Simulation summary

## Hf2NbFe8Al (R3m)
DFT-r2SCAN results
electrons per atom (filled shells, Hf 5d): 3.2
band centre from the Fermi level (filled shells, Hf 5d): -2.51 eV
electrons per atom (filled shells, Nb 4d): 4.3
band centre from the Fermi level (filled shells, Nb 4d): -2.59 eV
electrons per atom (filled shells, Fe 3d): 6.8
band centre from the Fermi level (filled shells, Fe 3d): -2.48 eV

## GdBiSe3 (R3m)
r2SCAN+rVV10 results
shear modulus: 20 GPa
Young's modulus: 49 GPa

## CsScTe2 (Ama2)
r2SCANh results
computed band gap: 2.4 eV

## In2TiO5 (Pnma), Mg_In, site 4c at 0.17 0.25 0.74
DD-RSH-CAM results
transition level above valence band (0/-1): 1.84 eV
transition level below conduction band (0/-1): 2.67 eV

## TbV4Fe8(101) surface (I4/mmm), outermost layer V, subsurface 4 Fe and, on the other side, outermost layer Fe, subsurface TbV2Fe2
DFT-r2SCAN results
mean surface energy: 2.40 J/m²
mean tensile surface stress averaged over directions: 0.9 N/m

## MoTe2 (P-6m2), N on Te's site, site 2h at 1/3 2/3 0.08
r2SCAN+rVV10 with HSE06 band edges results
transition level above valence band (+1/0): 0.18 eV
transition level below conduction band (+1/0): 1.10 eV
transition level above valence band (0/-1): 0.73 eV
transition level below conduction band (0/-1): 0.54 eV

## C10H11Br3N4NiO (P-1)
r2SCAN+rVV10 results
energy above hull: 236 meV/atom
cohesive energy: 4.66 eV/atom
density: 2.33 g/cm³

## ordered Hf0.75Ti0.25O2 (P-1), Cl_O, site 2i at 0.43 0.66 0.92
r2SCAN with HSE06 band edges results
remark: further charges may be stable
unpaired electrons (charge +1): 0.00
unpaired electrons (charge 0): 1

## CrRh2Te4 (C2/m), -3% biaxial strain in the (100) plane, other dimensions held
DFT-r2SCAN results
density of states within about 0.2 eV of the Fermi level: 0.502 states/eV per atom
spin polarisation near the Fermi level: -20.98 %
largest spin moment on one atom: 3.114 μB

## Hf3NbC4 (Cmmm)
DFT-r2SCAN results
density: 11.57 g/cm³
energy above competing phases: 1 meV/atom
cohesive energy: 8.02 eV/atom
states at Fermi level: 0.19 per eV per atom

## Ce2NiZn3 (Pmm2)
DFT-PBEsol results
volume: 18 Å³ per atom

## Be2GeN2 (Cmc21)
DFT-r2SCAN results
bulk modulus: 139 GPa

## Ti2N (R-3m)
DFT-r2SCAN results
remark: metallic, and in good metals electrons carry most of the heat
bulk over shear modulus: 2.19
longitudinal sound speed: 7.67 km/s
transverse sound speed: 4.09 km/s
mean sound speed: 4.57 km/s
Debye temperature: 586 K
minimum lattice thermal conductivity: 1.6 W/(m K)

## Nb2Mn4Al3C3 (C2/c)
DFT-r2SCAN results
states at the Fermi level: 0.42 per eV per atom

## K2Pu2SnS6 (C2/m)
r2SCAN+rVV10 shifted to the HSE06 gap results
refractive index at long wavelengths: 2.51
electronic permittivity: 6.29
refractive index at 589 nm: 2.27
birefringence at long wavelengths: 0.620
birefringence at 589 nm: 0.520
onset of direct absorption at 1 per μm: 1.44 eV

## GeTe2 (Ibam)
r2SCAN+rVV10 results
states at Fermi level with spin-orbit coupling: 0.10 per eV per atom

## LaMgAuTe3 (P21/m)
r2SCAN+rVV10 shifted to the HSE06 gap results
computed onset above band gap: 0.07 eV
onset of direct absorption at 10 per μm: 2.10 eV
direct absorption at 589 nm: 10 per μm
efficiency of an ideal solar cell 0.5 μm thick by direct absorption: 11.9 %

## CsEr2Cu3Se5 (Cmcm)
DFT-r2SCAN results
formation energy: -1.3 eV per atom

## Pt4Ni3Sn(100) surface (I4/mmm), 9.7 Å film
AM05 results
remark: doubtful: it includes the strain energy of another functional's geometry
surface energy: 2.2 J/m²

## LaTaON2 (Pmc21)
DFT-r2SCAN results
cohesive energy with spin-orbit coupling: 6.99 eV/atom

## V2OCl4 (P-1)
r2SCAN+U+rVV10 results
computed least direct gap: 1.21 eV

## Ir2O5 (C2/c)
DFT-r2SCAN results
formation energy: -0.8 eV per atom

## Ca2B6O11 (P21/c)
DFT-r2SCAN results
mean Bader basin volume (Ca): 11.9 Å³
mean Bader basin volume (B): 1.3 Å³
mean Bader basin volume (O): 13.9 Å³

## HfZrNbS6 (P312), 2D sheet, 1 layer
vdW-DF3-opt2 results
remark: doubtful: it includes the strain energy of another functional's geometry
formation energy: -1.4 eV per atom

## Mg2AuBi (P4/mmm)
DFT-r2SCAN results
wavelength (dip in reflectance): 440 nm
reflectance (dip in reflectance): 63 %

## ThCr2Si2-type LaPd2As2(001) surface, outermost layer a half layer of La, subsurface As
DFT-r2SCAN results
surface energy: 1.1 J/m²

## Mn4(C2O4)(PO4)2·2H2O (P21/c)
r2SCAN+U+rVV10 results
hole mass (along b): 1.0 m_e

## Cs2Cu(SeO4)2·4H2O (P21/c)
DFT-r2SCAN results
elastic constant (C44): 11.5 GPa
elastic constant (C55): 12.4 GPa
elastic constant (C66): 8.5 GPa
elastic constant (C15): 1.2 GPa
elastic constant (C25): -4.8 GPa
elastic constant (C35): -7.9 GPa

## BaPd2BiSb (P21/m)
r2SCAN+rVV10 results
states at Fermi level with spin-orbit coupling: 0.48 per eV per atom

## Cu3Au7 (C2/m)
DFT-r2SCAN results
plasma frequency: 7.37 eV
rms Fermi velocity: 10.9 ×10⁵ m/s
resistivity times mean free path: 10.4 ×10⁻¹⁶ Ω m²
lowest plasma frequency: 6.56 eV
highest plasma frequency: 7.88 eV
resistivity times mean free path along best axis: 9.48 ×10⁻¹⁶ Ω m²

## YCuZnP2 (P3m1)
r2SCAN shifted to the HSE06 gap results
computed onset above band gap: 1.05 eV
onset of direct absorption at 10 per μm: 1.88 eV
direct absorption at 589 nm: 40 per μm
efficiency of an ideal solar cell 0.5 μm thick by direct absorption: 5.6 %

## ordered GeS0.5Te0.5 (Cm), +0.5% biaxial strain in the (100) plane
DFT-HSE06 results
computed band gap: 1.0 eV